Computed values

When tetragonal intermetallic TaW$_4$ (I4/m) is calculated with r2SCAN, the formation energy is -0.08 eV per atom.
When orthorhombic C$_4$H$_9$Br$_2$NO$_2$ (P2$_1$2$_1$2$_1$) is calculated with r2SCAN+rVV10, the density of states effective mass for electrons is 13 m_0, the conduction band effective density of states N$_c$ at 300 K is 1.2e+21 cm^-3, the energy difference between the first and second conduction bands is 0.00 eV, the valence-band hole effective mass is 25 m_0, the density of states effective mass of holes is 20 m_0 and the 300 K effective density of valence-band states N$_V$ is 2.3e+21 cm^-3.
When cubic magnesium palladium boride (Mg$_2$Pd$_6$B) (Fm$\bar{3}$m) is calculated with r2SCAN, the formation energy is -0.60 eV per atom.
We ran r2SCAN on cubic intermetallic ZnLaScCd (F$\bar{4}$3m) and found that its wavenumber of the lowest-lying optical phonon at the Brillouin zone centre (negative if imaginary) is 85.47 cm-1.
We ran r2SCAN on CuBe2GaTe4 (I-4) (temperature: 300) and found that its r2SCAN BTE lattice thermal conductivity along c at 300 K is 16.95 W/(m·K).
We ran r2SCAN with HSE06 band edges on the Al$_{\mathrm{Si}}$ defect in orthorhombic MgP$_2$Si (Pna2$_1$) (remark: further charges may be stable) and found that its transition level ε(-1/+1) measured from the VBM is 0.11 eV and its transition level ε(-1/+1) measured down from the CBM is 2.43 eV.
We ran r2SCAN+rVV10 on monoclinic cesium rubidium thallium chloride (Cs$_2$RbTlCl$_4$) (P2/m) and found that its m$_e$* is 0.71 m_0.
When Sc2AgSn (P4/mmm) is calculated with r2SCAN, the zz component of the Sc electric-field-gradient tensor in its principal axis system is 1.61 ×10²¹ V/m², the Sc quadrupolar asymmetry parameter η$_Q$ is 0.94, the magnitude of e²qQ/h at the Sc site is 8.54 MHz, the maximum scandium nuclear quadrupole resonance (NQR) frequency is 1.66 MHz, the zz component of the Ag electric-field-gradient tensor in its principal axis system is -3.83 ×10²¹ V/m² and the Ag quadrupolar asymmetry parameter η$_Q$ is 0.00.